Simulation summary

La2Pd3AgSi4 (space group P-4m2) by r2SCAN meta-GGA → hyperbolic bandwidth 0.00 eV, average interband ε₂ between 800 and 2500 nm 27
Sr3Ni2Ge3 (space group Cmcm) by r2SCAN meta-GGA → hyperbolic bandwidth 0.00 eV, average interband ε₂ between 800 and 2500 nm 21
In3Ga2Bi2 (space group C2/m) by r2SCAN+rVV10 → hyperbolic bandwidth 0.00 eV, average interband ε₂ between 800 and 2500 nm 65
CaY (space group P-3m1) by r2SCAN meta-GGA → hyperbolic bandwidth 0.00 eV, average interband ε₂ between 800 and 2500 nm 27
Ba2PdCu (space group P2_1/m) by r2SCAN meta-GGA → hyperbolic bandwidth 0.00 eV, average interband ε₂ between 800 and 2500 nm 15
Au2Bi2Sb (space group R-3m) by r2SCAN+rVV10 → hyperbolic bandwidth 0.00 eV, average interband ε₂ between 800 and 2500 nm 67
TaW2Mo (space group Imm2) by r2SCAN meta-GGA → hyperbolic bandwidth 0.00 eV, average interband ε₂ between 800 and 2500 nm 35
Y3Pd2Ge4 (space group C2/m) by r2SCAN meta-GGA → hyperbolic bandwidth 0.00 eV, average interband ε₂ between 800 and 2500 nm 30